Simulation summary

Q: What does r²SCAN give for Hf2TaAlC4 in Pmmm?
A: The unit cell volume (8 atoms) is 92.40 Å³.

Task: estimate the GGA-PBEsol result for PdTeSe$_{4}$ in P2/m, #10.
Answer: cell volume V 134.3 Å³ and number of formula units Z 1